Calculated properties

Q: What does r2SCAN+rVV10 give for cubic Ca₆NSSn₂ in #225?
A: The wavelength (dip in reflectance) is 460 nm and the reflectance (dip in reflectance) is 30 %.

Task: estimate the r2SCAN result for Zr2TiAl in Fm-3m.
Answer: wavelength (dip in reflectance) 630 nm and reflectance (dip in reflectance) 49 %

Task: estimate the r2SCAN result for tetragonal AgGaLa₂ in #123.
Answer: wavelength (dip in reflectance) 480 nm and reflectance (dip in reflectance) 52 %

Q: What does r2SCAN give for Sr2MgGeN in P4/mmm?
A: The wavelength (dip in reflectance) is 600 nm and the reflectance (dip in reflectance) is 30 %.

Q: What does r2SCAN give for orthorhombic Al₅La₆Mg in #65?
A: The wavelength (dip in reflectance) is 600 nm and the reflectance (dip in reflectance) is 55 %.

Q: What does r2SCAN give for La2Sc2Sn2O in I4/mmm?
A: The wavelength (dip in reflectance) is 440 nm and the reflectance (dip in reflectance) is 39 %.

Q: What does r2SCAN give for tetragonal CaPPd₃ in #129?
A: The wavelength (dip in reflectance) is 410 nm and the reflectance (dip in reflectance) is 44 %.

Task: estimate the r2SCAN result for tetragonal As₄W₅ in #87.
Answer: wavelength (dip in reflectance) 410 nm and reflectance (dip in reflectance) 41 %

Q: What does r2SCAN give for tetragonal Ni₂WZn in #123?
A: The wavelength (dip in reflectance) is 460 nm and the reflectance (dip in reflectance) is 48 %.

Task: estimate the r2SCAN result for tetragonal Al₅IrLa in #123.
Answer: wavelength (dip in reflectance) 480 nm and reflectance (dip in reflectance) 45 %

Q: What does r2SCAN give for tetragonal Au₆GeMn in #139?
A: The wavelength (dip in reflectance) is 510 nm and the reflectance (dip in reflectance) is 52 %.

Task: estimate the r2SCAN result for orthorhombic AgAs₂Tb in #62.
Answer: wavelength (dip in reflectance) 390 nm and reflectance (dip in reflectance) 42 %

Q: What does r2SCAN give for cubic CoGaNiSc in #216?
A: The wavelength (dip in reflectance) is 390 nm and the reflectance (dip in reflectance) is 36 %.

Q: What does r2SCAN give for orthorhombic RhV₆W in #65?
A: The wavelength (dip in reflectance) is 440 nm and the reflectance (dip in reflectance) is 56 %.

Q: What does r2SCAN give for tetragonal Al₄Au₃Ba₂Cu in #115?
A: The wavelength (dip in reflectance) is 560 nm and the reflectance (dip in reflectance) is 63 %.

Q: What does r2SCAN give for orthorhombic Mg₄PdSr in #51?
A: The wavelength (dip in reflectance) is 630 nm and the reflectance (dip in reflectance) is 66 %.